Formula; Symmetry; Method; Result
Ni₂AgCu₅; #12; EAM (force field); "unit-cell volume 199.8 Å³; number of formula units Z 2; volume per atom 12.49 Å³"
Mn2FeO3; P-3m1; DFT (PBEsol); unit-cell volume (6 atoms) 59.64 Å³
Rb₃K₃CaBr₈; #166; r2SCAN+rVV10; unit-cell volume (hexagonal axes, Z = 3) 1757 Å³
KTe; P-62m; PET-OMat-S (machine-learned potential); unit-cell volume (12 atoms) 529.9 Å³
Ta₂W₄Mo; #166; PET-OMat-S (machine-learned potential); "unit-cell volume (hexagonal axes) 348.9 Å³; number of formula units Z 3"
AuCuS; Cmcm; WC; unit-cell volume (12 atoms) 213.7 Å³
CsCdF₃; #221; LAK; "unit-cell volume (Z = 1) 91.67 Å³; volume per atom 18.33 Å³"
CdB₄Si; #47; r2SCAN meta-GGA; unit-cell volume (6 atoms) 61.17 Å³
RbGaH; #12; DFT (PBEsol); "unit-cell volume 279.9 Å³; number of formula units Z 4"
MoReTe₄; #187; rev-vdW-DF2; "unit-cell volume 153.0 Å³; number of atoms in the cell 6"
W₂Au₃Zn; #123; PET-OMat-S (machine-learned potential); "unit-cell volume 98.71 Å³; number of atoms in the cell 6"
AlIn₅WO₁₂; #1; MACE-MPA-0 (machine-learned potential); unit-cell volume (19 atoms) 234.3 Å³
Pd₆BBi₂; #225; r2SCAN meta-GGA; "unit-cell volume 598.0 Å³; number of formula units Z 4"
LiNiScV₂O₈; #8; r2SCAN+U; "unit-cell volume 302.1 Å³; number of formula units Z 2"
In2GaP2As; Imm2; DFT (PBEsol); "unit-cell volume 292.7 Å³; number of formula units Z 2; volume per atom 24.39 Å³"
L10 NbIr; -; r2SCAN meta-GGA; "unit-cell volume 31.68 Å³; number of atoms in the cell 2"
Ag4Cd2InGa; Cmmm; PET-OMat-S (machine-learned potential); "unit-cell volume 312.5 Å³; number of atoms in the cell 16"
RbCuS; #63; r2SCAN meta-GGA; unit-cell volume (Z = 4) 404.6 Å³
VCoB₃; #63; r2SCAN meta-GGA; "unit-cell volume 154.0 Å³; number of atoms in the cell 20"
CoNiSn; P3m1; SevenNet-0 (machine-learned potential); "unit-cell volume 83.09 Å³; number of atoms in the cell 6"
rhombohedral LaAlO₃; -; r2SCAN meta-GGA; unit-cell volume (hexagonal axes, Z = 6) 326.7 Å³
Li₄Ir₂GaSi; #115; r2SCAN meta-GGA; "unit-cell volume 100.8 Å³; number of formula units Z 1"
Fe2Pt2PdMn2Ni; C2/m; PET-OMat-S (machine-learned potential); "unit-cell volume (16 atoms) 219.7 Å³; volume per atom 13.73 Å³"
PtTe5; P-1; DFT (PBEsol); unit-cell volume (Z = 1) 169.1 Å³